CaNiRhO4 (C2/c) by DFT-HSE06 → max abs(m) in Ni atomic spheres 1.67 μB, max abs(m) in Rh atomic spheres 0.56 μB
ThCr2Si2-type SmCo2P2, ε = +1.6% along [001], all other strain components zero by r2SCAN+SOC → density of states N(E) averaged over approximately EF ± 0.2 eV 1.112 states/eV per atom, highest spin moment of any atom 5.203 μB, max. abs. orbital moment on a single atom 0.539 μB
magnesium mercury telluride (MgHg2Te3) (Cc, monoclinic), electrons as charge carriers by r2SCAN+SOC (remark: The undoped crystal's own electrons and holes change the coefficient by 10 μV/K or more up to 10¹⁸ per cm³ at 900 K, and the second set's often at heavier doping and lower temperature too. Those values hang on the gap, and on giving electrons and holes the same relaxation time. r2SCAN usually makes a gap too narrow. HSE06 gives these bands a gap of 0.77 eV) → (S²σ/τ)_max at room temperature 0.91 ×10¹⁰ W/(m K² s), (S²σ/τ)_max at T = 600 K 2.5 ×10¹⁰ W/(m K² s), (S²σ/τ)_max at T = 900 K 4.8 ×10¹⁰ W/(m K² s)
Mn-Co compound Mn3Co (I4/mmm, tetragonal) by DFT-r2SCAN → L* value 79
cesium aluminum antimonide (Cs3Al2Sb3) (P2_1/m, monoclinic), point defect Mg_Al by r2SCAN+rVV10 with HSE06 band edges (remark: further charges may be stable) → (−1/0) charge transition level above the VBM 0.25 eV, (−1/0) charge transition level below the CBM 1.01 eV
Ba-Ir-Ni compound BaIr2Ni (R3m, rhombohedral) by MACE-MPA-0 (machine-learned potential) → bulk modulus B0 88 GPa
NiAl4 (C2/c) by DFT-r2SCAN → NN Ni–Al separation 2.35 Å, nearest-neighbour Al–Al distance 2.56 Å
Ni-Pt compound NiPt2 (Pnma, orthorhombic) by DFT-HSE06 → calculated energy band gap 0.00 eV
sapphire (Al2O3) by DFT-r2SCAN → hole Fröhlich mass 5.2 mₑ, Fröhlich-model mass m* of conduction electrons 0.40 mₑ
V-Cr compound V3Cr5 (P4/mmm, tetragonal) by DFT-r2SCAN → volume per atom 12.8 Å^3/atom
RuSiSe (Pmn2_1, orthorhombic), temperature: 300, grain: 20 by r2SCAN+rVV10 → c-axis κ_lat at room temperature from first-principles Boltzmann transport (r²SCAN) 26.44 W m⁻¹ K⁻¹
lanthanum copper oxide (LaCuO3) (Pm-3m, cubic) by DFT-r2SCAN → volumetric mass density 7.34 g cm⁻³, cohesion energy 5.52 eV/atom